Calculated properties

formula & space group & case & theory & remark & result \\
\hline
AlNa$_3$S$_3$ & P2$_1$/c & - & DFT-r2SCAN & - & hole mass (at 12° from [101]) 3.0 m_e; hole mass (along b) 7.7 m_e; hole mass (at 20° from [10−1]) 11 m_e \\
BeHg2Te3 & P3m1 & - & DFT-PBEsol & - & volume 30 Å³ per atom \\
CaMg2CrN4 & Pmn21 & electrons & HSE06 + SOC & - & Seebeck coefficient at 600 K (doping 1e+18 per cm³) -784 μV/K; Seebeck coefficient at 600 K (doping 1e+19 per cm³) -585 μV/K; Seebeck coefficient at 600 K (doping 1e+20 per cm³) -387 μV/K; Seebeck coefficient at 600 K (doping 1e+21 per cm³) -192 μV/K \\
Al$_4$C$_2$SeS & I$\bar{4}$ & C on the S site, in the growth regime where the defect forms most readily & r2SCAN with HSE06 band edges & - & formation energy with Fermi level at valence band top (charge +4) 5.13 eV; formation energy with Fermi level at valence band top (charge +3) 4.53 eV; formation energy with Fermi level at valence band top (charge +1) 4.29 eV; formation energy with Fermi level at valence band top (charge 0) 4.21 eV; formation energy with Fermi level at valence band top (charge -1) 4.53 eV; formation energy with Fermi level at valence band top (charge -2) 6.08 eV \\
Cd$_2$BaGe$_2$ & I4/mmm & - & DFT-r2SCAN & - & permittivity at 633 nm (ε1) 3.4; permittivity at 633 nm (ε2) 19 \\
Al$_{0.25}$In$_{0.75}$As/In$_{0.6875}$Al$_{0.125}$Ga$_{0.1875}$As on a (001) GaAs$_{0.375}$Sb$_{0.625}$ substrate & - & - & HSE06 + SOC & - & electron barrier from the first layer into the second -0.130 eV; hole barrier from the first layer into the second -0.043 eV; computed first layer's gap 0.864 eV; computed second layer's gap 0.691 eV \\
AlAsO4 & P3121 & interstitial O, in the growth that favours it most & r2SCAN with HSE06 band edges & - & formation energy with Fermi level in mid gap 3.29 eV \\
Nb4P2S21 & C2 & - & r2SCAN+rVV10 & - & elastic constant (C44) 17.4 GPa; elastic constant (C55) 6.8 GPa; elastic constant (C66) 10.9 GPa; elastic constant (C15) 3.5 GPa; elastic constant (C25) -0.1 GPa; elastic constant (C35) -19.7 GPa \\
Co$_{13}$Rh$_3$ & Cmm2 & -1% (010) biaxial strain & DFT-PBEsol & - & density of states within about 0.4 eV of the Fermi level 1.159 states/eV per atom; spin polarisation near the Fermi level -22.10 %; largest spin moment on one atom 1.663 μB; mean in-plane stress, positive in tension -5.163 GPa \\
Hf3Si5Ge & C2 & - & DFT-PBEsol & - & energy of formation -0.6 eV per atom \\
InMnTi$_2$(110) & P4/mmm & t$_{film}$ = 8.5 Å & DFT (LDA) & - & work function 4.6 eV \\
ScP5 & P21/m & - & DFT-r2SCAN & - & bulk over shear modulus 1.37; longitudinal sound speed 6.96 km/s; transverse sound speed 4.23 km/s; mean sound speed 4.67 km/s; Debye temperature 524 K; minimum lattice thermal conductivity 1.2 W/(m K) \\
In$_4$Bi$_2$S$_9$ & P$\bar{3}$c1 & vacancy on the Bi sublattice, in the growth regime where the defect forms most readily & r2SCAN with HSE06 band edges & further charges may be stable & formation energy with Fermi level at valence band top (charge +3) 0.17 eV; formation energy with Fermi level at valence band top (charge +1) 0.74 eV; formation energy with Fermi level at valence band top (charge -1) 2.31 eV; formation energy with Fermi level at valence band top (charge -3) 4.06 eV \\
NpCaBa$_2$S$_6$ & P2$_1$/c & - & r2SCAN+rVV10 & - & quadrupole coupling size (Ca) 0.435 MHz; highest NQR line (Ca) 0.090 MHz \\
K3Bi5Cu2S10 & Pnnm & - & r2SCAN+rVV10 & - & energy above hull 4 meV/atom; cohesive energy 3.44 eV/atom; density 5.33 g/cm³; formation energy with spin-orbit coupling -0.633 eV/atom \\
InY$_3$Li$_4$S$_8$ & R$\bar{3}$m & - & r2SCAN shifted to the HSE06 gap & - & computed onset above band gap 0.15 eV; onset of direct absorption at 10 per μm 3.63 eV; direct absorption at 589 nm 0.00 per μm; efficiency of an ideal solar cell 0.5 μm thick by direct absorption 14.1 % \\
CrCuMn2O4F4 & Immm & - & r2SCAN+rVV10 & - & mean distance from Cr to its 4 nearest neighbours 1.917 Å \\
ordered Hg$_{0.5}$Cd$_{0.5}$S & I$\bar{4}$2d & - & r2SCAN+rVV10 & - & volume 25 Å³ per atom \\
Nb2Pd9Bi & P4/mmm & - & DFT-HSE06 & - & density of states within about 0.4 eV of the Fermi level 0.464 states/eV per atom \\
Ba2BiTaO6 & C2/m & +1% biaxial strain in the (100) plane & DFT-PBEsol & - & volume 16 Å³ per atom \\
Cu$_2$Co$_8$WTa & P$\bar{4}$m2 & (2+2) SL & DFT-r2SCAN & - & energy of formation 0.1 eV per atom \\
a-Si–Al–La–O–N (22.9 at.% Si, 9.7 at.% Al, 6.2 at.% La, 44.7 at.% O and 16.5 at.% N) & - & - & r2SCAN+rVV10 & a learned potential made the glass & electronic dielectric constant 3.13; static dielectric constant 9.34 \\
Ir$_9$CrW$_2$ & P4/mmm & - & DFT-r2SCAN & - & elastic constant (C11) 582 GPa; elastic constant (C12) 222 GPa; elastic constant (C13) 224 GPa; elastic constant (C33) 574 GPa; elastic constant (C44) 259 GPa; elastic constant (C66) 279 GPa \\
AlPdAg$_2$F$_6$ & P$\bar{1}$ & - & DFT-r2SCAN & - & mean Bader basin volume (Ag) 17.6 Å³; mean Bader basin volume (Pd) 17.1 Å³; mean Bader basin volume (Al) 3.0 Å³; mean Bader basin volume (F) 12.1 Å³ \\
VAlO$_4$ & P$\bar{1}$ & - & r2SCAN+U & - & shear modulus 60 GPa; Young's modulus 155 GPa \\
NiLuLiSi & F$\bar{4}$3m & same cell size and shape as LiScNiSi & DFT-PBEsol & - & bulk modulus 154 GPa \\
thortveitite-type Mg$_2$P$_2$O$_7$ & - & O self-interstitial & DD-RSH-CAM & - & transition level above valence band (+2/+1) 1.91 eV; transition level below conduction band (+2/+1) 8.21 eV; transition level above valence band (+1/0) 2.73 eV; transition level below conduction band (+1/0) 7.38 eV; transition level above valence band (0/-2) 4.64 eV; transition level below conduction band (0/-2) 5.48 eV \\
chalcopyrite AlCuS$_2$ & I$\bar{4}$2d & Se substituting for Al, 1 out of 8 & DFT-PBEsol & doubtful & net spin moment of the cell 0.330 μB; largest spin moment on one atom 0.067 μB \\
Bi3Sb2Te & P-3m1 & - & DFT-PBEsol & - & lowest optical phonon at the zone centre (negative if imaginary) 40.68 cm⁻¹ \\
IrInSe$_3$ & R$\bar{3}$ & - & r2SCAN+rVV10 & - & field gradient Vzz (Se) -7.25 ×10²¹ V/m²; field gradient's asymmetry (Se) 0.95 \\
AgCoRhF6 & P312 & at 600 K & r2SCAN+U & - & median speed (heat carriers along the best direction) 1.4 km/s; median lifetime (heat carriers along the best direction) 1.9 ps \\
Ba$_2$S$_3$ & P2$_1$/c & temperature: 300, grain: 20 & Boltzmann equation in r2SCAN & - & mean lattice thermal conductivity at 300 K by the Boltzmann equation in r2SCAN 0.80 W/(m K); lattice thermal conductivity in its worst direction at 300 K by the Boltzmann equation in r2SCAN 0.78 W/(m K); ratio of the best direction's lattice thermal conductivity to the worst's at 300 K by the Boltzmann equation in r2SCAN 1.06; mean width of the phonons, as a share of their frequency, at 300 K by the Boltzmann equation in r2SCAN 5.65 %; share of the lattice thermal conductivity that is tunnelling between modes at 300 K by the Boltzmann equation in r2SCAN 27.65 %; mean lattice thermal conductivity in r2SCAN at 300 K in grains of 20 nm 0.549 W/(m K) \\